K2AgCuF6 (space group P21/c) | r2SCAN+U+rVV10 | unit-cell volume 287.8 Å³ | number of formula units Z 2
La<sub>2</sub>MgP<sub>2</sub>Te (space group P-6m2) | optB88-vdW | unit-cell volume 207.3 Å³ | number of atoms in the cell 6
ZnAg<sub>2</sub>Hf (space group Fm-3m) | r2SCAN | unit-cell volume 276.5 Å³ | number of formula units Z 4 | volume per atom 17.28 Å³
Zn<sub>2</sub>BeS<sub>2</sub>Te (space group P3m1) | r2SCAN | unit-cell volume (6 atoms) 124.1 Å³